Calculated properties

PET-OMat-S (machine-learned potential) predicts that Nb4Mo2Si3Ge [Imma, #74] has a volume of the conventional unit cell of 631.7 Å³, a number of formula units Z of 4 and a volume per atom of 15.79 Å³.

r2SCAN-L predicts that Hf4Ru8SnGe3 [Pm-3m, #221] has a volume of the conventional unit cell of 248.9 Å³ and a number of atoms in the cell of 16.

GFN1-xTB (tight binding) gives Sn2Ge4SiC [Fmm2, #42] a unit-cell volume (32 atoms) of 704.7 Å³.

DFT-LDA gives TiV2N [P4/nmm, #129] a cell volume of 88.82 Å³, a number of atoms in the cell of 8 and a volume per atom of 11.10 Å³.

r²SCAN gives Li2SnGeSe4 [I-42m] a volume of the conventional unit cell of 375.7 Å³ and a number of formula units Z of 2.

r²SCAN predicts that TiGe2 [P6_222, #180] has a cell volume (9 atoms) of 142.1 Å³ and a volume per atom of 15.79 Å³.

PET-OMat-S (machine-learned potential) predicts that Mn3SnN [R-3m, #166] (remark: doubtful) has a cell volume (hexagonal axes, Z = 3) of 185.1 Å³ and a volume per atom of 12.34 Å³.

GGA-PBEsol predicts that NiCoPt2 [Cmmm, #65] has a volume of the conventional unit cell (Z = 2) of 103.1 Å³.

GGA-PBEsol gives CuAlOS [R3m, #160] a unit cell volume (hexagonal axes, Z = 3) of 147.0 Å³.

r²SCAN predicts that La3Mg3Au2In [P-62m, #189] has a volume of the conventional unit cell of 235.0 Å³, a number of formula units Z of 1 and a volume per atom of 26.11 Å³.

r2SCANh+SOC gives CsNbS2 [P-6m2] a conventional cell volume (Z = 1) of 89.71 Å³.

GGA-PBEsol predicts that CsPo [P6_3/mmc, #194] has a unit cell volume of 210.9 Å³, a number of formula units Z of 2 and a volume per atom of 52.72 Å³.

r2SCAN+rVV10 gives La6Ge2AsSe3 [C2/m, #12] a volume of the conventional unit cell (24 atoms) of 706.6 Å³ and a volume per atom of 29.44 Å³.

GGA-PBEsol predicts that Sr2Ga2Bi [Cmmm, #65] has a unit cell volume of 284.3 Å³, a number of formula units Z of 2 and a volume per atom of 28.43 Å³.

optB86b-vdW gives Ta2O5 [Cmmm, #65] a unit cell volume of 195.8 Å³ and a number of atoms in the cell of 14.

GGA-PBEsol gives PbBr2 [Fm-3m, #225] a unit-cell volume (12 atoms) of 384.5 Å³.

r2SCAN+rVV10 predicts that Rb3NbTe4 [Pnma, #62] has a conventional cell volume of 1332 Å³, a number of formula units Z of 4 and a volume per atom of 41.61 Å³.

r2SCAN+rVV10 predicts that BiBO3 [Ama2] has a cell volume V of 274.2 Å³ and a number of formula units Z of 4.

PBE+U gives AlTaO4 [P-4m2] a unit cell volume of 60.33 Å³, a number of formula units Z of 1 and a volume per atom of 10.06 Å³.

GGA-PBE gives SnSiO4 [P6_3, #173] a volume of the conventional unit cell (12 atoms) of 237.8 Å³ and a volume per atom of 19.82 Å³.

HSE gives NdBiO3 [R3c, #161] a volume of the conventional unit cell (hexagonal axes, Z = 6) of 529.5 Å³.

r2SCAN+rVV10 predicts that Ru4Ir6Sb11Te9 [P1, #1] has a cell volume V of 666.9 Å³ and a number of formula units Z of 1.

r²SCAN gives RbMgCrI6 [P312, #149] a cell volume V (9 atoms) of 383.9 Å³.

PBE+U gives NaLi5Mn3F18 [C2, #5] a volume of the conventional unit cell (54 atoms) of 623.7 Å³.